When glassy SiBOxNy (Si:B = 76:24, O:N = 24:76) is calculated with r²SCAN with HSE06's shift (remark: a learned potential made the glass), the calculated E_Tauc is 4.63 eV and the n (λ = 633 nm) is 1.923.

We ran r²SCAN with HSE06's shift on amorphous Hf51Zr29Al20 oxide (remark: a learned potential made the glass) and found that its calculated E_Tauc is 5.237 eV and its n (λ = 633 nm) is 2.074.

We ran r²SCAN with HSE06's shift on amorphous Zn40Ta31Ti29 oxide (remark: a learned potential made the glass) and found that its calculated E_Tauc is 4.224 eV and its n (λ = 633 nm) is 2.160.

We ran r²SCAN with HSE06's shift on amorphous Ge9Se70Te21 (remark: a learned potential made the glass; this method failed a lab check: Tauc gap, between like materials) and found that its calculated E_Tauc is 1.12 eV.

When glassy AlBZrOxNy (Al:B:Zr = 64:21:15, O:N = 86:14) is calculated with r²SCAN with HSE06's shift (remark: a learned potential made the glass), the calculated E_Tauc is 4.667 eV and the n (λ = 633 nm) is 1.801.

We ran r²SCAN with HSE06's shift on glassy Ge0.1As0.19Te0.21Se0.5 (remark: a learned potential made the glass; this method failed a lab check: Tauc gap, between like materials) and found that its calculated E_Tauc is 1.205 eV.

We ran r²SCAN with HSE06's shift on glassy Si0.67Ge0.26Al0.07O1.965 (remark: a learned potential made the glass) and found that its calculated E_Tauc is 6.075 eV and its n (λ = 633 nm) is 1.515.

When glassy SiBAlCaOxNy (Si:B:Al:Ca = 36:26:24:14, O:N = 70:30) is calculated with r²SCAN with HSE06's shift (remark: a learned potential made the glass), the calculated E_Tauc is 5.211 eV and the n (λ = 633 nm) is 1.716.

We ran r²SCAN with HSE06's shift on glassy Al0.5Si0.35Zr0.15O1.75 (remark: a learned potential made the glass) and found that its calculated E_Tauc is 5.80 eV and its n (λ = 633 nm) is 1.681.

When glassy Al0.55Ge0.4Si0.05O1.725 is calculated with r²SCAN with HSE06's shift (remark: a learned potential made the glass), the calculated E_Tauc is 4.653 eV and the n (λ = 633 nm) is 1.716.

We ran r²SCAN with HSE06's shift on amorphous Ti43Nb36Ta21 oxide (remark: a learned potential made the glass) and found that its calculated E_Tauc is 4.139 eV and its n (λ = 633 nm) is 2.283.

When glassy Sn–As–Sb–Te (10 at.% Sn, 50 at.% As, 10 at.% Sb and 30 at.% Te) is calculated with r²SCAN with HSE06's shift (remark: a learned potential made the glass; this method failed a lab check: Tauc gap, between like materials), the calculated E_Tauc is 0.463 eV.

We ran r²SCAN with HSE06's shift on glassy Al0.32Y0.3Hf0.29Sc0.09O1.645 (remark: a learned potential made the glass) and found that its calculated E_Tauc is 5.688 eV and its n (λ = 633 nm) is 1.941.

We ran r²SCAN with HSE06's shift on glassy SiAlYOxNy (Si:Al:Y = 56:29:15, O:N = 82:18) (remark: a learned potential made the glass) and found that its calculated E_Tauc is 5.42 eV and its n (λ = 633 nm) is 1.720.

When glassy Nb0.12Ba0.09Te0.79O1.97 is calculated with r²SCAN with HSE06's shift (remark: a learned potential made the glass), the calculated E_Tauc is 3.632 eV and the n (λ = 633 nm) is 2.133.

When amorphous Ti79Zn21 oxide is calculated with r²SCAN with HSE06's shift (remark: a learned potential made the glass), the calculated E_Tauc is 4.011 eV and the n (λ = 633 nm) is 2.357.

We ran r²SCAN with HSE06's shift on amorphous Si74Mg19B7 oxide (remark: a learned potential made the glass) and found that its calculated E_Tauc is 6.679 eV and its n (λ = 633 nm) is 1.484.

We ran r²SCAN with HSE06's shift on amorphous B58Al42 oxide (remark: a learned potential made the glass) and found that its calculated E_Tauc is 6.986 eV and its n (λ = 633 nm) is 1.565.

We ran r²SCAN with HSE06's shift on glassy Hf0.59Al0.35Y0.06O1.795 (remark: a learned potential made the glass) and found that its calculated E_Tauc is 5.711 eV and its n (λ = 633 nm) is 1.954.

When glassy Ta0.92Nb0.08O2.5 is calculated with r²SCAN with HSE06's shift (remark: a learned potential made the glass), the calculated E_Tauc is 4.553 eV and the n (λ = 633 nm) is 2.102.

We ran r²SCAN with HSE06's shift on amorphous Ta58Nb28Hf14 oxide (remark: a learned potential made the glass) and found that its calculated E_Tauc is 4.339 eV and its n (λ = 633 nm) is 2.115.

We ran r²SCAN with HSE06's shift on glassy Si0.68P0.2K0.12O1.92 (remark: a learned potential made the glass) and found that its calculated E_Tauc is 7.288 eV and its n (λ = 633 nm) is 1.478.